Within MACE-MPA-0 (machine-learned potential), Cd3Ga3Sb3SeS2 [Cm] is found to have a volume of the conventional unit cell of 687.2 Å³ and a number of atoms in the cell of 24.

Tl2SrTe2 [R-3m] was studied in rev-vdW-DF2, where its cell volume V (hexagonal axes) equals 550.5 Å³ and its number of formula units Z equals 3.

tetragonal CdTi [P4/nmm] was studied in PET-MAD-S 1.6 (machine-learned potential), where its unit cell volume equals 75.41 Å³ and its number of formula units Z equals 2.

Within PBEsol, Hf2ZrTiO8 [P1] is found to have a cell volume V of 132.3 Å³ and a number of atoms in the cell of 12.